{"compound": "B3As2Bi", "space_group": "P3m1", "system": "constrained to the B3As2Sb lattice", "method": "DFT (PBEsol)", "average nearest-neighbor distance ⟨dNN⟩ [Å]": 2.066, "average distance from the Bi site to its 4 nearest neighbors [Å]": 2.241}
{"compound": "Nb2CrB6", "space_group": "P6/mmm", "system": "double counting: fixed, kelvin: 600", "method": "PBEsol+DMFT at 600 K with a fixed double counting", "magnetic-ion contribution to the states at the poorer edge of the DMFT gap (0 if there is no gap or a wide band sets it) [%]": 0.0}
{"compound": "Ga3AsTe2Br2", "space_group": "P3m1", "method": "r²SCAN+rVV10", "formation energy per atom [eV per atom]": -0.59}
{"compound": "1T-PtSe2", "space_group": "P-3m1", "system": "two-dimensional (2D) nanosheet, 2L", "method": "PBE+D3(BJ)", "cleavage energy Ecl [J/m^2]": 0.73}